Computed values

At the r2SCAN meta-GGA level, Eu4B4O11F2 (C2/c, #15) shows a shear modulus of 67.9 GPa, a modulus of elasticity of 175 GPa, a Poisson's ratio (μ) of 0.29, a ρ_calc of 6.52 g cm⁻³, an incompressibility K of 139 GPa and a universal anisotropy of 0.15.